Simulation summary

vdW-DF-C09 run on LaCo (P21/m) finished: cell volume = 83.44 Å³, number of atoms in the cell = 4
SevenNet-l3i5+D3(BJ) (machine-learned potential) run on MgZnO2 (P-6m2) finished: cell volume V = 45.36 Å³, number of formula units Z = 1
BEEF-vdW run on Zr3PdNiCuAl3 (P-6) finished: volume of the unit cell (9 atoms) = 153.1 Å³, volume per atom = 17.02 Å³
DFT (r2SCAN) run on PbGeF6 (R-3m) finished: cell volume V (hexagonal axes, Z = 3) = 586.8 Å³
DFT (PBEsol) run on GeYInSe4 (I-4m2) finished: conventional cell volume = 345.1 Å³, number of formula units Z = 2, volume per atom = 24.65 Å³
DFT (PBE) run on NdNiGe (Pnma) finished: cell volume (Z = 4) = 230.5 Å³
DFT (PBEsol) run on PbSrTi2O6 (P4mm) finished: cell volume = 120.2 Å³, number of formula units Z = 1
PET-MAD-S 1.6 (machine-learned potential) run on Y2AuZn (Fm-3m) finished: unit cell volume (Z = 4) = 365.0 Å³, volume per atom = 22.81 Å³